Simulation summary

At the HSE06 level, RbCuIrCl6 [C2] shows a computed direct gap E_g^dir of 1.80 eV and a computed electronic band gap E_g with SOC included of 1.68 eV. According to HSE06, SnGe4O9 [C2] has a computed direct gap E_g^dir of 4.79 eV, a computed electronic band gap E_g with SOC included of 4.63 eV and a computed minimum direct band gap with spin-orbit coupling of 4.76 eV. According to HSE06, AcUS4 [C2/c] has a computed direct gap E_g^dir of 2.36 eV. According to HSE06, CsAlF4 [I4/mcm] has a computed direct gap E_g^dir of 9.38 eV and a computed electronic band gap E_g with SOC included of 9.36 eV. According to r2SCAN+U, V2Mo2O11 [C2] has a computed direct gap E_g^dir of 1.96 eV. According to HSE06, Ga2PTe [P-3m1] has a computed direct gap E_g^dir of 1.88 eV. According to HSE06, RbRh(SO4)2 [C2/m] has a computed direct gap E_g^dir of 3.45 eV and a computed electronic band gap E_g with SOC included of 3.44 eV. According to HSE06+D3, Li2InAlTe4 [I-4] has a computed direct gap E_g^dir of 2.88 eV, a volumetric mass density of 4.71 g/cc and an energy relative to the most stable decomposition products of -1 meV atom⁻¹. At the HSE06 level, CoPt(NH3)4(C2O4)2·4H2O [I222] shows a computed direct gap E_g^dir of 4.51 eV and a computed electronic band gap E_g with SOC included of 4.20 eV. According to HSE06, Cs2MnAuS4 [Amm2] has a computed direct gap E_g^dir of 2.41 eV and a computed electronic band gap E_g with SOC included of 2.40 eV. At the r2SCAN level, Na3Sc2NpSe6 [C2/m] shows a computed direct gap E_g^dir of 0.95 eV and a computed electronic band gap E_g with SOC included of 0.72 eV. At the r2SCAN+U level, VOF2 [P31] shows a computed direct gap E_g^dir of 1.78 eV. At the GW (G0W0 from r2SCAN) level, NiGeO3 [R-3] shows a computed direct gap E_g^dir of 4.27 eV, a computed electronic band gap E_g with SOC included of 4.26 eV, a Z factor at the valence band edge of 0.70 and a renormalisation factor Z at the conduction-band minimum of 0.82. According to HSE06, CdAl2SeS3 [P1] has a computed direct gap E_g^dir of 3.68 eV and a computed electronic band gap E_g with SOC included of 3.57 eV. At the HSE06 level, SrMg2As2 [P-3m1] shows a computed direct gap E_g^dir of 2.38 eV and a computed electronic band gap E_g with SOC included of 1.86 eV. At the QSGW level, lithium metasilicate [Cmc2_1] (structure from r2SCAN relaxation) shows a computed direct gap E_g^dir of 11.01 eV. According to r2SCAN, CsPm3F10 [Fm-3m] (remark: 4f levels left out) has a computed direct gap E_g^dir of 7.63 eV. At the HSE06 level, CuZnP2O7 [P-1] shows a computed direct gap E_g^dir of 4.20 eV. At the HSE06 level, Na3In3SnS8 [R-3m] shows a computed direct gap E_g^dir of 2.62 eV, a computed electronic band gap E_g with SOC included of 2.48 eV and a computed minimum direct band gap with spin-orbit coupling of 2.60 eV. At the HSE06 level, SrAu2SnS4 [I222] shows a computed direct gap E_g^dir of 2.04 eV, a computed electronic band gap E_g with SOC included of 1.49 eV and a computed minimum direct band gap with spin-orbit coupling of 1.99 eV. According to HSE06, Cs3InS3 [C2/m] has a computed direct gap E_g^dir of 3.49 eV and a computed electronic band gap E_g with SOC included of 3.49 eV. At the HSE06 level, K4FeP2S8 [P-1] shows a computed direct gap E_g^dir of 3.47 eV. At the HSE06 level, MgCdO2 [R3m] shows a computed direct gap E_g^dir of 2.17 eV and a computed electronic band gap E_g with SOC included of 2.16 eV. According to HSE06, RaCuScS3 [Cmcm] has a computed direct gap E_g^dir of 2.00 eV, a computed electronic band gap E_g with SOC included of 1.81 eV and a computed minimum direct band gap with spin-orbit coupling of 2.00 eV.